Calculated properties

GaCu2CoSb2 (I212121, No. 24) was studied in r2SCAN+rVV10, where its magnetic moment equals 0.00 μB per formula unit.
Within r2SCAN+rVV10, AsSeF (P21/c, No. 14) is found to have a total spin moment per formula unit of 0.00 μB.
epsilon-FeO2H was studied in r2SCAN+U+rVV10, where its magnetic moment equals 0.00 μB per formula unit.
TlNaO2 (R-3m, No. 166) was studied in r2SCAN, where its net moment per formula unit equals 0.00 μB.